First-principles data

At the DFT-LDA level, RuFe in Pm-3m shows a unit cell volume (2 atoms) of 24.07 Å³.